Simulation summary

We ran HSE06 hybrid DFT on a (20-1) slab of ordered AgAlTe<sub>0.5</sub>Se<sub>1.5</sub> in C2, No. 5 (terminated by Ag over Se, from the bulk band edges) and found that its VBM depth below vacuum is 6.0 eV.

We ran r2SCAN meta-GGA on the (110) surface of ZnBeSi2N4 in I-4 (ending in ZnSiN2 over N, from the bulk band edges) and found that its VBM depth below vacuum is 6.2 eV.

We ran HSE06+D3 on a sheet of CuC4NH3I in P-1 (2 layers) and found that its VBM depth below vacuum is 5.1 eV.

We ran r2SCAN meta-GGA on a (20-1) slab of ZnSiAsP in Cc, No. 9 (terminated by ZnP over SiAs, from the bulk band edges) and found that its VBM depth below vacuum is 5.3 eV.